{"formula": "La2PbI2", "sg": "C2/m", "xc": "r²SCAN+D3(BJ)", "volume of the unit cell [Å³]": 405.5, "number of atoms in the cell": 10, "volume per atom [Å³]": 40.55}
{"formula": "C₁₅H₁₃FN₂S", "sg": "No. 2", "xc": "r²SCAN+rVV10", "conventional cell volume (64 atoms) [Å³]": 615.7}